Calculated properties

spherocobaltite (CoCO3) by BLYP (remark: in its own antiferromagnetic order) → magnetization M 0.00 μB/atom
pilsenite (Bi4Te3) (R-3m) by r2SCAN+SOC (remark: The undoped crystal's own electrons and holes change the coefficient by 10 μV/K or more up to 10¹⁹ per cm³ at 300 K, up to 10²⁰ at 600 K and up to 10²⁰ at 900 K, and the second set's often at heavier doping and lower temperature too. Those values, of which some even have their sign reversed, hang on the overlap, and on giving electrons and holes the same relaxation time. r2SCAN can close a real gap) → intrinsic Seebeck coefficient along the a axis at 300 K -87 μV/K, intrinsic Seebeck coefficient along the a axis at 600 K -65 μV/K, intrinsic Seebeck coefficient along the a axis at 900 K -45 μV/K, Seebeck coefficient Sc of the undoped material at 300 K -115 μV/K, Seebeck coefficient Sc of the undoped material at 600 K -116 μV/K, Seebeck coefficient Sc of the undoped material at 900 K -98 μV/K
BaTeF6 (P212121) by HSE06 → theoretical energy band gap 6.13 eV
BaErAl3SiO3N4 (P63mc, No. 186) by r2SCAN+rVV10 → bulk modulus K 171 GPa
La3Mn4CmO12 (Pm, No. 6) by r2SCAN+U → local magnetic moment on Cm -6.41 Bohr magnetons
CoTaS4 (Pmn21, No. 31) by r2SCAN+rVV10 → B/G 1.75, P-wave velocity VP 3.77 km/s, transverse sound velocity 2.15 km/s, Debye velocity 2.39 km/s, Debye temperature θD 269 K, κL,min 0.64 W/mK
Ba2Cu2RhF12 (P-1, No. 2) by r2SCAN+U → largest local spin moment inside an integration sphere 0.81 Bohr magnetons
Lu2NbBiO8 (C2, No. 5) by PBEsol → theoretical energy band gap 1.44 eV